First-principles data

DFT (r2SCAN) gives Ca2 Ge1 Si2 in C2/m, monoclinic a volume of the unit cell (20 atoms) of 453.0 Å³ and a volume per atom of 22.65 Å³.
DFT (r2SCAN) predicts that AgAl3Te5 in P21 has a volume of the unit cell (Z = 2) of 569.0 Å³.
DFT (r2SCAN) gives Pd1 Si1 Sr1 in P2_13, cubic a volume of the unit cell of 278.0 Å³ and a number of formula units Z of 4.
PET-OMat-S (machine-learned potential) gives S8 Ta5 in C2/m, monoclinic a volume of the unit cell (Z = 2) of 484.9 Å³ and a volume per atom of 18.65 Å³.